When tetragonal Cu9 Ga1 Sc2 (P4/mmm) is calculated with BEEF-vdW, the unit cell volume (Z = 1) is 171.6 Å³ and the volume per atom is 14.30 Å³.

When MgAg2GeSe4 (Aem2) is calculated with r2SCAN meta-GGA, the cell volume (32 atoms) is 837.0 Å³ and the volume per atom is 26.16 Å³.